Simulation summary

1. Al4AuBa2Ge3 (space group P-4m2): r2SCAN states at the Fermi level per eV per atom of its element (Ba 5d) 0.28, states at the Fermi level per eV per atom of its element (Au 5d) 0.046, states at the Fermi level per eV per atom of its element (Al 3p) 0.21, states at the Fermi level per eV per atom of its element (Ge 4s) 0.046, states at the Fermi level per eV per atom of its element (Ge 4p) 0.11
2. AlNi9Zn2 (space group P4/mmm): r2SCAN states at the Fermi level per eV per atom of its element (Ni 3d) 0.67, states at the Fermi level per eV per atom of its element (Zn 3d) 0.027, states at the Fermi level per eV per atom of its element (Al 3p) 0.14
3. Sc6YZr2 (space group P-6m2): r2SCAN states at the Fermi level per eV per atom of its element (Y 4d) 0.61, states at the Fermi level per eV per atom of its element (Sc 3d) 0.68, states at the Fermi level per eV per atom of its element (Zr 4d) 1.03
4. ScMgCo4 (space group F-43m): r2SCAN states at the Fermi level per eV per atom of its element (Sc 3d) 0.46, states at the Fermi level per eV per atom of its element (Co 3d) 1.23
5. Ag3La4Sn (space group I4/mmm): r2SCAN states at the Fermi level per eV per atom of its element (La 5d) 1.33, states at the Fermi level per eV per atom of its element (La 4f) 0.089, states at the Fermi level per eV per atom of its element (Ag 4d) 0.079, states at the Fermi level per eV per atom of its element (Sn 5s) 0.021, states at the Fermi level per eV per atom of its element (Sn 5p) 0.34
6. AgAl3La (space group Cmcm): r2SCAN states at the Fermi level per eV per atom of its element (La 5d) 0.71, states at the Fermi level per eV per atom of its element (La 4f) 0.065, states at the Fermi level per eV per atom of its element (Ag 4d) 0.047, states at the Fermi level per eV per atom of its element (Al 3p) 0.23
7. AgAu4Ca (space group F-43m): r2SCAN states at the Fermi level per eV per atom of its element (Ca 3d) 0.23, states at the Fermi level per eV per atom of its element (Ag 4d) 0.017, states at the Fermi level per eV per atom of its element (Au 5d) 0.081
8. Sr2Au3Zn4In (space group P-4m2): r2SCAN states at the Fermi level per eV per atom of its element (Sr 4d) 0.78, states at the Fermi level per eV per atom of its element (Au 5d) 0.067, states at the Fermi level per eV per atom of its element (Zn 3d) 0.007, states at the Fermi level per eV per atom of its element (In 5s) 0.058, states at the Fermi level per eV per atom of its element (In 5p) 0.68
9. BaIn2Pd3 (space group Cmcm): r2SCAN states at the Fermi level per eV per atom of its element (Ba 5d) 0.28, states at the Fermi level per eV per atom of its element (Pd 4d) 0.17, states at the Fermi level per eV per atom of its element (In 5s) 0.057, states at the Fermi level per eV per atom of its element (In 5p) 0.39
10. Ca2PdRhSn4 (space group Amm2): r2SCAN states at the Fermi level per eV per atom of its element (Ca 3d) 0.27, states at the Fermi level per eV per atom of its element (Rh 4d) 0.44, states at the Fermi level per eV per atom of its element (Pd 4d) 0.18, states at the Fermi level per eV per atom of its element (Sn 5s) 0.080, states at the Fermi level per eV per atom of its element (Sn 5p) 0.32
11. Ca3Cu8Ni (space group R-3m): r2SCAN states at the Fermi level per eV per atom of its element (Ca 3d) 0.39, states at the Fermi level per eV per atom of its element (Ni 3d) 0.68, states at the Fermi level per eV per atom of its element (Cu 3d) 0.11
12. AuBa2In4Pd3 (space group P-4m2): r2SCAN states at the Fermi level per eV per atom of its element (Ba 5d) 0.60, states at the Fermi level per eV per atom of its element (Pd 4d) 0.18, states at the Fermi level per eV per atom of its element (Au 5d) 0.084, states at the Fermi level per eV per atom of its element (In 5s) 0.068, states at the Fermi level per eV per atom of its element (In 5p) 0.70
13. PRh2SiYb (space group I4mm): r2SCAN states at the Fermi level per eV per atom of its element (Yb 5d) 0.35, states at the Fermi level per eV per atom of its element (Yb 4f) 1.13, states at the Fermi level per eV per atom of its element (Rh 4d) 0.45, states at the Fermi level per eV per atom of its element (Si 3p) 0.16, states at the Fermi level per eV per atom of its element (P 3p) 0.28
14. C10H8BrS8 (space group C2/c): r2SCAN+rVV10 states at the Fermi level per eV per atom of its element (C 2p) 0.058, states at the Fermi level per eV per atom of its element (H 1s) 0.001, states at the Fermi level per eV per atom of its element (S 3p) 0.13, states at the Fermi level per eV per atom of its element (Br 4p) 0.055
15. Mg2Bi (space group I4/mmm): r2SCAN states at the Fermi level per eV per atom of its element (Bi 6s) 0.014, states at the Fermi level per eV per atom of its element (Bi 6p) 0.25
16. Cs2Au2Cd3 (space group C2/m): r2SCAN states at the Fermi level per eV per atom of its element (Au 5d) 0.035, states at the Fermi level per eV per atom of its element (Cd 4d) 0.004
17. AuTi6Zn (space group Pm-3): r2SCAN states at the Fermi level per eV per atom of its element (Ti 3d) 1.24, states at the Fermi level per eV per atom of its element (Au 5d) 0.12, states at the Fermi level per eV per atom of its element (Zn 3d) 0.038
18. GaIn4Sn (space group P4/mmm): r2SCAN states at the Fermi level per eV per atom of its element (In 5s) 0.11, states at the Fermi level per eV per atom of its element (In 5p) 0.29, states at the Fermi level per eV per atom of its element (Ga 4s) 0.11, states at the Fermi level per eV per atom of its element (Ga 4p) 0.33, states at the Fermi level per eV per atom of its element (Sn 5s) 0.070, states at the Fermi level per eV per atom of its element (Sn 5p) 0.46
19. Ru4YZr (space group F-43m): r2SCAN states at the Fermi level per eV per atom of its element (Y 4d) 0.15, states at the Fermi level per eV per atom of its element (Zr 4d) 0.29, states at the Fermi level per eV per atom of its element (Ru 4d) 0.65
20. Hf2MgSc9 (space group P4/mmm): r2SCAN states at the Fermi level per eV per atom of its element (Sc 3d) 0.84, states at the Fermi level per eV per atom of its element (Hf 5d) 1.20
21. Ca13Pt2 (space group P-1): r2SCAN states at the Fermi level per eV per atom of its element (Ca 3d) 0.64, states at the Fermi level per eV per atom of its element (Pt 5d) 0.041
22. ordered LaIr2Sn0.5Ge1.5 (space group P-4m2): r2SCAN states at the Fermi level per eV per atom of its element (Ge 4p) 0.29
23. AlRu5Sc4 (space group P4/mmm): r2SCAN states at the Fermi level per eV per atom of its element (Sc 3d) 0.34, states at the Fermi level per eV per atom of its element (Ru 4d) 1.09, states at the Fermi level per eV per atom of its element (Al 3p) 0.20
24. AsFe3N (space group I4/mcm): r2SCAN states at the Fermi level per eV per atom of its element (Fe 3d) 0.62, states at the Fermi level per eV per atom of its element (As 4s) 0.043, states at the Fermi level per eV per atom of its element (As 4p) 0.17, states at the Fermi level per eV per atom of its element (N 2p) 0.18